- C10H12N2O5 (space group P21): r2SCAN+rVV10 electron density of states mass 5.6 m_e, effective density of conduction states at 300 K 3.3e+20 per cm³, distance to the next conduction band 0.09 eV, hole mass 4.7 m_e, hole density of states mass 5.8 m_e, effective density of valence states at 300 K 3.5e+20 per cm³
- monoclinic NaCa2MnCl8 (space group P2/m, No. 10): r2SCAN+U+rVV10 electron density of states mass 14 m_e, effective density of conduction states at 300 K 1.3e+21 per cm³, distance to the next conduction band of its spin 2.55 eV, hole mass 18 m_e, hole density of states mass 11 m_e, effective density of valence states at 300 K 9.7e+20 per cm³
- rhombohedral ZrHTeCl (space group R3m, No. 160): r2SCAN+rVV10 electron density of states mass 3.4 m_e, effective density of conduction states at 300 K 1.6e+20 per cm³, distance to the next conduction band 0.37 eV, hole mass 0.89 m_e, hole density of states mass 3.2 m_e, effective density of valence states at 300 K 1.4e+20 per cm³
- LaZrF7 (space group P21): r2SCAN electron density of states mass 8.4 m_e, effective density of conduction states at 300 K 6.1e+20 per cm³, distance to the next conduction band 0.00 eV, hole mass 22 m_e, hole density of states mass 16 m_e, effective density of valence states at 300 K 1.6e+21 per cm³
- triclinic KSm(SO4)2 (space group P-1, No. 2): r2SCAN electron density of states mass 5.6 m_e, effective density of conduction states at 300 K 3.3e+20 per cm³, distance to the next conduction band 0.11 eV, hole mass 9.2 m_e, hole density of states mass 13 m_e, effective density of valence states at 300 K 1.1e+21 per cm³
- monoclinic Tl2LaAcSe4 (space group P2/m, No. 10): r2SCAN+rVV10 electron density of states mass 1.3 m_e, effective density of conduction states at 300 K 3.8e+19 per cm³, distance to the next conduction band 0.08 eV, hole mass 0.37 m_e, hole density of states mass 0.36 m_e, effective density of valence states at 300 K 5.5e+18 per cm³
- monoclinic rubidium trimolybdate (space group C2/c, No. 15): r2SCAN electron density of states mass 16 m_e, effective density of conduction states at 300 K 1.6e+21 per cm³, distance to the next conduction band 0.00 eV, hole mass 9.9 m_e, hole density of states mass 8.7 m_e, effective density of valence states at 300 K 6.5e+20 per cm³
- triclinic YBi7Ti6O24 (space group P1, No. 1): r2SCAN electron density of states mass 1.7 m_e, effective density of conduction states at 300 K 5.6e+19 per cm³, distance to the next conduction band 0.33 eV, hole mass 7.1 m_e, hole density of states mass 8.2 m_e, effective density of valence states at 300 K 5.9e+20 per cm³
- monoclinic Rb2Fe2Cl7 (space group C2/m, No. 12): r2SCAN+U+rVV10 electron density of states mass 14 m_e, effective density of conduction states at 300 K 1.3e+21 per cm³, distance to the next conduction band of its spin 1.09 eV, hole density of states mass 16 m_e, effective density of valence states at 300 K 1.7e+21 per cm³, distance to the next valence band of its spin 1.19 eV
- TlZnSbF6 (space group P3): r2SCAN electron density of states mass 1.3 m_e, effective density of conduction states at 300 K 3.9e+19 per cm³, distance to the next conduction band 1.09 eV, hole mass 6.9 m_e, hole density of states mass 12 m_e, effective density of valence states at 300 K 1e+21 per cm³
- rhombohedral Rb2ScIO6 (space group R-3m, No. 166): r2SCAN electron density of states mass 2.5 m_e, effective density of conduction states at 300 K 9.8e+19 per cm³, distance to the next conduction band 1.29 eV, hole mass 5.6 m_e, hole density of states mass 4.8 m_e, effective density of valence states at 300 K 2.6e+20 per cm³
- orthorhombic barium disulfide (space group Immm, No. 71): r2SCAN+rVV10 electron density of states mass 1.8 m_e, effective density of conduction states at 300 K 6.1e+19 per cm³, distance to the next conduction band 2.14 eV, hole mass 0.72 m_e, hole density of states mass 1.4 m_e, effective density of valence states at 300 K 4e+19 per cm³
- tetragonal SrEuCl2F2 (space group P4mm, No. 99): r2SCAN electron density of states mass 0.40 m_e, effective density of conduction states at 300 K 6.4e+18 per cm³, distance to the next conduction band of its spin 0.64 eV, distance to the conduction bottom of the other spin 0.19 eV, hole density of states mass 32 m_e, effective density of valence states at 300 K 4.6e+21 per cm³
- C10H12N6O2 (space group P21/c): r2SCAN+rVV10 electron density of states mass 6.4 m_e, effective density of conduction states at 300 K 4e+20 per cm³, distance to the next conduction band 0.00 eV, hole mass 4.0 m_e, hole density of states mass 5.5 m_e, effective density of valence states at 300 K 3.2e+20 per cm³
- monoclinic Cs2NiVS4 (space group C2/c, No. 15): r2SCAN+rVV10 electron density of states mass 8.6 m_e, effective density of conduction states at 300 K 6.3e+20 per cm³, distance to the next conduction band of its spin 0.00 eV, hole mass 11 m_e, hole density of states mass 13 m_e, effective density of valence states at 300 K 1.2e+21 per cm³
- orthorhombic AgZnF3 (space group Cmcm, No. 63): r2SCAN electron density of states mass 0.48 m_e, effective density of conduction states at 300 K 8.4e+18 per cm³, distance to the next conduction band 2.51 eV, hole mass 9.7 m_e, hole density of states mass 13 m_e, effective density of valence states at 300 K 1.2e+21 per cm³
- Lu5Ru2O12 (space group C2/m): r2SCAN electron density of states mass 9.6 m_e, effective density of conduction states at 300 K 7.4e+20 per cm³, distance to the next conduction band of its spin 0.01 eV, hole mass 13 m_e, hole density of states mass 9.4 m_e, effective density of valence states at 300 K 7.2e+20 per cm³
- monoclinic BaSr2Mn2Si4O14 (space group C2, No. 5): r2SCAN+U electron density of states mass 3.8 m_e, effective density of conduction states at 300 K 1.8e+20 per cm³, distance to the next conduction band of its spin 0.59 eV, distance to the conduction bottom of the other spin 1.80 eV, hole mass 12 m_e, hole density of states mass 13 m_e
- rhombohedral Li2PaPuO6 (space group R-3, No. 148): r2SCAN electron density of states mass 38 m_e, effective density of conduction states at 300 K 5.9e+21 per cm³, distance to the next conduction band of its spin 0.46 eV, distance to the conduction bottom of the other spin 0.36 eV, hole mass 5.3 m_e, hole density of states mass 5.2 m_e
- triclinic LaCrRuO6 (space group P-1, No. 2): r2SCAN+U electron density of states mass 15 m_e, effective density of conduction states at 300 K 1.5e+21 per cm³, distance to the next conduction band of its spin 0.00 eV, hole mass 8.0 m_e, hole density of states mass 7.9 m_e, effective density of valence states at 300 K 5.6e+20 per cm³
- triclinic TlNpH2F8 (space group P-1, No. 2): r2SCAN+rVV10 electron density of states mass 14 m_e, effective density of conduction states at 300 K 1.3e+21 per cm³, distance to the next conduction band of its spin 0.14 eV, distance to the conduction bottom of the other spin 0.51 eV, hole density of states mass 26 m_e, effective density of valence states at 300 K 3.3e+21 per cm³
- rhombohedral NaPbF3 (space group R3c, No. 161): r2SCAN electron density of states mass 1.6 m_e, effective density of conduction states at 300 K 5.1e+19 per cm³, distance to the next conduction band 0.70 eV, hole mass 5.0 m_e, hole density of states mass 11 m_e, effective density of valence states at 300 K 9.3e+20 per cm³
- higher manganese silicide Mn4Si7: r2SCAN electron density of states mass 9.5 m_e, effective density of conduction states at 300 K 7.3e+20 per cm³, distance to the next conduction band of its spin 0.00 eV, distance to the conduction bottom of the other spin 0.03 eV, hole mass 3.8 m_e, hole density of states mass 5.1 m_e
- triclinic C38H30S2 (space group P-1, No. 2): r2SCAN+rVV10 electron density of states mass 10 m_e, effective density of conduction states at 300 K 8.1e+20 per cm³, distance to the next conduction band 2.02 eV, hole mass 1.7 m_e, hole density of states mass 3.4 m_e, effective density of valence states at 300 K 1.5e+20 per cm³
- orthorhombic Ag3TaTe2Se2 (space group Cmm2, No. 35): r2SCAN+rVV10 electron density of states mass 1.3 m_e, effective density of conduction states at 300 K 3.9e+19 per cm³, distance to the next conduction band 0.42 eV, hole mass 0.56 m_e, hole density of states mass 0.57 m_e, effective density of valence states at 300 K 1.1e+19 per cm³
- orthorhombic lutetium chromite: r2SCAN+U electron density of states mass 4.4 m_e, effective density of conduction states at 300 K 2.3e+20 per cm³, distance to the next conduction band of its spin 0.00 eV, hole mass 4.2 m_e, hole density of states mass 10 m_e, effective density of valence states at 300 K 7.9e+20 per cm³
- tetragonal PdCrSbO6 (space group P42nm, No. 102): r2SCAN+U electron density of states mass 2.1 m_e, effective density of conduction states at 300 K 7.6e+19 per cm³, distance to the next conduction band of its spin 0.00 eV, hole mass 12 m_e, hole density of states mass 14 m_e, effective density of valence states at 300 K 1.4e+21 per cm³
- triclinic Bi6Zn3Fe4O24 (space group P-1, No. 2): r2SCAN+U electron density of states mass 0.30 m_e, effective density of conduction states at 300 K 4.1e+18 per cm³, distance to the next conduction band of its spin 1.05 eV, hole mass 9.2 m_e, hole density of states mass 7.9 m_e, effective density of valence states at 300 K 5.6e+20 per cm³
- rhombohedral MgNpCl6 (space group R-3, No. 148): r2SCAN+rVV10 electron density of states mass 7.1 m_e, effective density of conduction states at 300 K 4.8e+20 per cm³, distance to the next conduction band of its spin 0.02 eV, distance to the conduction bottom of the other spin 0.60 eV, hole mass 13 m_e, hole density of states mass 15 m_e
- monoclinic Li3BiMnO6 (space group C2, No. 5): r2SCAN+U electron density of states mass 1.4 m_e, effective density of conduction states at 300 K 4.4e+19 per cm³, distance to the next conduction band of its spin 0.30 eV, hole mass 6.0 m_e, hole density of states mass 11 m_e, effective density of valence states at 300 K 9.4e+20 per cm³
- trigonal NaPtAtO6 (space group P312, No. 149): r2SCAN electron density of states mass 1.3 m_e, effective density of conduction states at 300 K 3.8e+19 per cm³, distance to the next conduction band 2.31 eV, hole mass 3.1 m_e, hole density of states mass 9.1 m_e, effective density of valence states at 300 K 6.9e+20 per cm³
- triclinic SrAgP3O9 (space group P-1, No. 2): r2SCAN electron density of states mass 0.62 m_e, effective density of conduction states at 300 K 1.2e+19 per cm³, distance to the next conduction band 2.12 eV, hole mass 11 m_e, hole density of states mass 7.8 m_e, effective density of valence states at 300 K 5.5e+20 per cm³